Simulation summary

ordered TiGe₀.₅Si₀.₅ (space group P2₁/m, monoclinic), interstitial phosphorus atom (Pᵢ); DFT (r2SCAN); binding energy (BE) of one additional P atom: -2.63 eV; volume change on inserting one P atom: 18.0 Å3; change in total magnetization of the cell upon insertion of one P atom: 0.00 μ_B